Task: estimate the r²SCAN result for WS2O (space group Cmme).
Answer: unit cell volume 382.9 Å³ and number of formula units Z 4